DFT results

When BaGeReO₆ (P312, trigonal) is calculated with HSE06 hybrid DFT, the computed VBM–CBM gap is 1.99 eV. We ran r2SCAN meta-GGA on Ca2CmSbO6 (Pc) and found that its shortest Sb–O distance is 1.98 Å, its shortest Ca–O distance is 2.25 Å and its Cm–O nearest-neighbor distance is 2.32 Å. When Rb₂MnH₅ (P4/mmm, tetragonal) (T = 300 K) is calculated with r2SCAN meta-GGA, the phonon frequency at 50% of cumulative κ_lat (grain size 100 nm) is 53 cm-1 and the phonon frequency at 90% of cumulative κ_lat (grain size 100 nm) is 142 cm-1. When NpHfN2Te (P21/m) is calculated with r2SCAN meta-GGA, the ΔE_hull is 30 meV/atom, the atomization energy per atom is 6.16 eV per atom, the ρ is 9.71 g/cc and the energy of formation including the spin-orbit interaction is -1.643 eV per atom. When bromapatite (Ca₅(PO₄)₃Br) is calculated with r2SCAN meta-GGA, the splitting of the top two valence bands is 0.34 eV. When the (110) surface of Ti5WCo4 (P4/mmm) (4.3 Å film) is calculated with r2SCAN meta-GGA (remark: doubtful), the density of states within about 0.2 eV of the Fermi energy is 0.910 states/eV per atom. We ran r2SCAN+rVV10 on Rb₂Na₂SI₂ (I4/mmm, tetragonal) and found that its electric field gradient Vzz at Rb is -5.20 ×10²¹ V/m², its asymmetry parameter of the electric field gradient at Rb is 0.00, its Rb quadrupolar coupling constant CQ (absolute value) is 16.8 MHz, its frequency of the uppermost Rb NQR line is 8.39 MHz, its electric field gradient Vzz at Na is -3.40 ×10²¹ V/m² and its asymmetry parameter of the electric field gradient at Na is 0.00. We ran r2SCAN meta-GGA on NaSbS2 (R3) and found that its bulk modulus B is 12 GPa. When MgCoO(PO₄) (P1̄, triclinic) is calculated with r2SCAN+U, the mean Bader charge on magnesium atoms is 1.78 e, the mean Bader charge on cobalt atoms is 1.80 e, the mean Bader charge on phosphorus atoms is 3.87 e and the mean Bader charge on oxygen atoms is -1.49 e. We ran r2SCAN meta-GGA on BaSr₃Mg₂Sb₃As (Cm, monoclinic) and found that its mean clamped-ion dielectric constant is 8.305 and its mean long-wavelength refractive index is 2.882. We ran r2SCAN+U on Ce₂SCl₄ (C2/c, monoclinic) and found that its occupied Cl 3p band center relative to the valence band maximum is -3.23 eV. We ran DFT (PBEsol) on the (112̄0) surface plane of YScSb₂ (P3̄m1, trigonal) (d_slab = 12.6 Å) and found that its density of states within about 0.2 eV of the Fermi energy is 0.222 states/eV per atom. When the (100) surface plane of CrTeSe₄ (P2/m, monoclinic) (terminated by Se over Se and CrTe) is calculated with r2SCAN+rVV10, the cleavage energy Ecl is 21.5 meV/Å² and the mean in-plane tensile surface stress is 0.4 N/m. We ran r2SCAN meta-GGA on AgAu₃Zn₅ (P6₃/mcm, hexagonal) and found that its mean Bader charge on silver atoms is -0.03 e, its mean Bader charge on gold atoms is -0.82 e and its mean Bader charge on zinc atoms is 0.50 e. We ran r2SCAN + spin-orbit coupling on holes in Sb₂OSeS (C2/m, monoclinic) (remark: The undoped crystal's own electrons and holes change the coefficient by 10 μV/K or more up to 10¹⁸ per cm³ at 900 K, and the second set's often at heavier doping and lower temperature too. Those values hang on the gap, and on giving electrons and holes the same relaxation time. r2SCAN usually makes a gap too narrow. HSE06 gives these bands a gap of 1.57 eV) and found that its Seebeck coefficient S at T = 300 K and doping concentration 1e+18 cm⁻³ is 609 μV/K, its Seebeck coefficient S at T = 300 K and doping concentration 1e+19 cm⁻³ is 412 μV/K, its Seebeck coefficient S at T = 300 K and doping concentration 1e+20 cm⁻³ is 221 μV/K and its Seebeck coefficient S at T = 300 K and doping concentration 1e+21 cm⁻³ is 63 μV/K. We ran optB86b-vdW on Ir₅In (P6̄2m, hexagonal) and found that its volume per atom is 15.4 A^3/atom. When β-Sn (I41/amd) is calculated with r2SCAN meta-GGA, the bulk modulus B is 54 GPa. In the lab, it shows a bulk modulus of 53 GPa. When La₆SiP₂S₃ (C2/m, monoclinic) is calculated with r2SCAN+rVV10, the R at λ = 450 nm is 29 %, the R at λ = 550 nm is 24 %, the R at λ = 633 nm is 21 % and the R at λ = 650 nm is 22 %. We ran r2SCAN+U on ZnCoGeO₄ (Cmcm, orthorhombic) and found that its average atomic basin volume of zinc from Bader analysis is 10.3 Å3, its average atomic basin volume of cobalt from Bader analysis is 9.2 Å3, its average atomic basin volume of germanium from Bader analysis is 7.7 Å3 and its average atomic basin volume of oxygen from Bader analysis is 12.5 Å3. When LaPdAs₂ (Cmcm, orthorhombic) is calculated with r2SCAN meta-GGA, the resistivity–mean free path product along the worst axis is 51.0 ×10⁻¹⁶ Ω m². We ran r2SCAN meta-GGA on Y₂CuIn (Fm3̄m, cubic) and found that its reflectance dip wavelength is 410 nm and its reflectance at the dip minimum is 43 %. We ran r2SCAN meta-GGA on SrPa₄O₁₀ (I4/mmm, tetragonal) and found that its net spin moment is 0.13 Bohr magnetons per atom. When the (010) surface of Cd2ZnS2Te (Cm) (6.2 Å film) is calculated with DFT-LDA, the E_vac − E_CBM is 4.08 eV. When WIrB₄ (Pmma, orthorhombic) is calculated with r2SCAN meta-GGA, the bulk modulus B is 317 GPa. We ran r2SCAN+rVV10 with HSE06 band edges on F replacing Se (FSe) in Sb₄Se₃S₃ (Pmc2₁, orthorhombic) (2a site at x = 0, y = 0.05, z = 0.69, growth conditions giving the lowest defect formation energy) and found that its defect formation energy at the valence band maximum (q = +1) is -0.34 eV and its defect formation energy at the valence band maximum (q = -1) is 2.21 eV. We ran HSE06 hybrid DFT on Sn₂TiPtS₄Te₄ (Cm, monoclinic) and found that its computed VBM–CBM gap is 0.00 eV. When BaErB₂O₆ (R3̄, rhombohedral) is calculated with r2SCAN meta-GGA, the formation energy is -2.94 eV per atom. When Cu₃AmTe₃ (R3̄, rhombohedral) is calculated with r2SCAN meta-GGA, the volume per atom is 24.7 A^3/atom. When pyrochlore Y2Ti2O7 (Fd-3m) is calculated with r2SCAN meta-GGA, the formation energy is -3.66 eV per atom. Experiment gives it a formation enthalpy of -3874 kJ/mol (298 K). We ran r2SCAN+rVV10 shifted to the HSE06 gap on Tl₂YNpSe₄ (P2/m, monoclinic) and found that its zero-frequency electronic refractive index is 2.74, its high-frequency dielectric constant ε∞ is 7.51, its n at 589 nm is 2.89, its double refraction at long wavelengths is 0.110, its birefringence at a wavelength of 589 nm is 0.429 and its direct optical absorption onset E_onset at 1 μm⁻¹ is 1.84 eV. We ran r2SCAN meta-GGA on BaMoFeP2 (I-4m2) and found that its formation energy is -0.80 eV per atom. We ran r2SCAN+rVV10 on KGdNb₆Cl₁₈ (R3, rhombohedral) and found that its energy separation between the spin-up and spin-down valence band maxima is 0.00 eV and its CBM offset between the two spin channels is 0.00 eV.